## Zn3Te2Se (space group No. 44)
r2SCAN+rVV10 results
net moment per formula unit: 0.00 μB

## orthorhombic ErFeO3
RPBE results
remark: in its own antiferromagnetic order; 4f moments left out
net magnetic moment: 0.00 μB/formula unit

## Li3AuBi (space group R3m)
DFT (r2SCAN) results
net moment: 0.00 μB/formula unit

## Ag2TiInO4 (space group No. 12)
N12 results
remark: not the ground state
magnetic moment: 0.00 μB/formula unit

## CuPtO2 (space group No. 53)
DFT (r2SCAN) results
magnetic moment per formula unit: 0.00 μB

## MnPd3As2 (space group P-1)
DFT (r2SCAN) results
net magnetic moment: 0.00 μB per formula unit

## NaAg3VTe4 (space group No. 215)
DFT (PBEsol) results
remark: another spin order may be lower
magnetic moment: 1.00 μB/formula unit

## PbTiO4 (space group No. 15)
r2SCAN+rVV10 results
net magnetic moment: 0.00 μB per formula unit

## YMnB2 (space group No. 62)
DFT (r2SCAN) results
total spin moment: 0.00 μB per formula unit

## Ba2RhRuO6 (space group No. 12)
DFT (r2SCAN) results
total moment μ_tot: 3.0 μB per formula unit

## La3MoO6 (space group No. 148)
HISS results
remark: not the ground state
net moment per formula unit: 3.0 μB

## Cu2B3S4 (space group No. 164)
DFT (PBE) results
total magnetic moment per formula unit: 0.00 μB

## Cs6Ta5Nb(O2)F34 (space group No. 1)
r2SCAN+rVV10 results
total spin moment per formula unit: 0.00 μB

## Ni3ZnB2 (space group No. 12)
DFT (r2SCAN) results
net magnetic moment: 0.00 μB per formula unit

## Ba6Rh2As (space group No. 162)
DFT (r2SCAN) results
magnetic moment: 1.09 μB per formula unit

## Cs2P (space group No. 2)
r2SCAN+rVV10 results
total moment μ_tot: 0.59 μB per formula unit

## BaPbSi2O6 (space group No. 4)
DFT (r2SCAN) results
total spin moment per formula unit: 0.00 μB

## Ru3Ge (space group No. 194)
DFT (r2SCAN) results
magnetic moment: 2.07 μB/formula unit

## TiTe3 (space group No. 123)
MS-PBEl results
remark: another spin order may be lower
total spin moment per formula unit: 2.00 μB

## Ba2Sr5Zn (space group No. 55)
DFT (r2SCAN) results
total magnetic moment per formula unit: 0.8 μB

## Ba3Pt7Au8 (space group No. 65)
DFT (r2SCAN) results
total magnetic moment: 0.00 μB/formula unit

## Li2HgSiO4 (space group Pnma)
DFT (r2SCAN) results
net moment: 0.00 μB/formula unit

## rutile HfO2
r2SCAN+rVV10 results
net magnetic moment: 0.00 μB per formula unit

## CoFeGaO4 (space group No. 91)
r2SCAN+U results
remark: the magnetic order is undecided
total magnetic moment per formula unit: 8.00 Bohr magnetons